Calculated properties

compound & space group & system & method & remark & result \\
\hline
Mg3Ni20B6 & Fm-3m & - & DFT (r2SCAN) & - & ε″ (interband, 3 eV) 12; ε″ (interband, 5 eV) 6.7 \\
monoclinic scandium iridium phosphide (Sc3Ir7P4) & C2/m, no. 12 & - & DFT (r2SCAN) & - & total DOS at the Fermi energy calculated with SOC 0.33 per eV per atom; SOC-corrected cohesive energy 6.02 eV per atom \\
HgMn4S2Te3 & R3m & - & MS0 & not the ground state; doubtful: the gap is so narrow that the bands may be crossed or inverted & computed Eg 0.07 eV \\
tetragonal intermetallic NbFe2Pt & P4/mmm, no. 123 & - & MGGAC & - & average DOS within approximately ±0.4 eV of the Fermi level 0.572 states/eV per atom; spin polarisation of the electronic states near the Fermi level -62.20 %; largest local magnetic moment (spin contribution) 2.158 μ_B \\
melt-quenched amorphous In40O60 & - & - & r²SCAN+rVV10 & a learned potential made the glass & average Born dynamical charge of indium 3.25 e; average Born dynamical charge of oxygen -2.17 e \\
monoclinic intermetallic Mn4Al3 & C2/m, no. 12 & - & PBEsol+DMFT at 600 K with a fixed double counting & - & DMFT magnetic-ion character of the band-edge states (lesser of the two edge values, 0 if there is no gap or a broad band defines it) 0.00 % \\
cubic SrPbFeBiO6 & F-43m, no. 216 & lattice fixed to that of SrPbFeNbO6 & OFR2 & - & magnetization M 0.29 μB/atom \\
tetragonal Pr3Si6N11 & P4bm, no. 100 & - & DFT (r2SCAN) & - & m* of holes parallel to the (001) plane 2.2 m_0; hole effective mass along c 0.95 m_0 \\
tetragonal cadmium antimonide (CdSb2) & I4_122, no. 98 & - & r²SCAN+rVV10 & - & vibrational free energy at 50 K 17 meV per atom; vibrational free energy at 100 K 9 meV per atom; vibrational free energy at 200 K -22 meV per atom; vibrational free energy at 298 K -65 meV per atom; vibrational free energy at 600 K -241 meV per atom; vibrational free energy at 1000 K -534 meV per atom \\
cubic ruthenium copper oxide (Ru4Cu3O12) & Im-3, no. 204 & - & DFT (r2SCAN) & - & formation energy per atom -0.99 eV per atom \\
orthorhombic nickel titanium oxide (NiTi2O5) & Cmcm, no. 63 & at T = 600 K & r²SCAN+U & - & phonon frequency below which 50% of the heat is carried 70 cm⁻¹; phonon frequency below which 90% of the heat is carried 310 cm⁻¹ \\
monoclinic LiSrBiMoO6 & P2_1/m, no. 11 & (20-1)-oriented surface & DFT (r2SCAN) & - & valence band maximum below the vacuum level 5.43 eV \\
rhombohedral intermetallic YMg2Ag4Zn & R-3m, no. 166 & - & DFT (r2SCAN) & - & position of the reflectivity dip 510 nm; reflectance at the dip 57 % \\
tetragonal cesium ytterbium chloride (Cs2YbCl4) & I4/mmm, no. 139 & 3 GPa & SevenNet-0 (machine-learned potential) & without LO-TO splitting & highest phonon wavenumber at q = 0 (without LO–TO splitting) 271 cm⁻¹ \\
Gd2O3(110) [Ia-3] with a SnS(100) [Pnma] overlayer & - & - & r²SCAN+rVV10 & - & interface separation energy 0.69 J/m^2; shortest interfacial contact distance 2.12 Å; dipole potential step across the interface 1.23 eV \\
tetragonal magnesium gallium tin nitride (MgGa2SnN4) & I-42m, no. 121 & electrons & HSE06 + SOC & - & S at carrier concentration 1e+18 cm⁻³ and T = 300 K -278 μV/K; S at carrier concentration 1e+19 cm⁻³ and T = 300 K -109 μV/K; S at carrier concentration 1e+20 cm⁻³ and T = 300 K -29 μV/K \\